r²SCAN run on Cu1 Ge1 La2 N1 (space group P2₁/m, #11) finished: field gradient Vzz (Cu) = 10.7 ×10²¹ V/m², field gradient's asymmetry (Cu) = 0.51, quadrupole coupling size (Cu) = 56.9 MHz, highest NQR line (Cu) = 29.6 MHz, field gradient Vzz (Ge) = -4.72 ×10²¹ V/m², field gradient's asymmetry (Ge) = 0.84